{"compound": "tavorite-type lithium cobalt fluorosulfate", "method": "r2SCAN+U", "mean phonon frequency (Li) [cm-1]": 364, "mean phonon frequency (Co) [cm-1]": 206, "mean phonon frequency (S) [cm-1]": 688, "mean phonon frequency (O) [cm-1]": 516, "mean phonon frequency (F) [cm-1]": 306}
{"compound": "Fe3(PO4)2(OH)2", "space_group": "P2_1/c", "method": "r2SCAN+U", "mean phonon frequency (Fe) [cm-1]": 232, "mean phonon frequency (H) [cm-1]": 1693, "mean phonon frequency (P) [cm-1]": 642, "mean phonon frequency (O) [cm-1]": 493}
{"compound": "nickel palladium silicide (NiPdSi2)", "space_group": "P2_1/m", "method": "r²SCAN", "mean phonon frequency (Ni) [cm-1]": 193, "mean phonon frequency (Pd) [cm-1]": 150, "mean phonon frequency (Si) [cm-1]": 293}
{"compound": "barium strontium arsenide (BaSr2As2)", "space_group": "P-3m1", "method": "r2SCAN+rVV10", "mean phonon frequency (Ba) [cm-1]": 72, "mean phonon frequency (Sr) [cm-1]": 111, "mean phonon frequency (As) [cm-1]": 120}